When a sheet of AlGaSeS (two layers, parallel, Se over Se) is calculated with LDA, the binding energy of the two layers is 0.145 J/m².